DFT results

| Formula | Space group | Method | Cell volume V (hexagonal axes, Z = 3) [Å³] |
|---|---|---|---|
| YAsTeSe | R3m | PBEsol | 317.0 |